| Compound | Space group | Method | Result |
|---|---|---|---|
| KBaPS<sub>4</sub> | Pnma | r2SCAN+rVV10 | occupied S 3p band centre relative to the VBM -2.08 eV |
| BaAu2Ga5 | Immm | DFT-r2SCAN | E<sub>f</sub> -0.40 eV atom⁻¹ |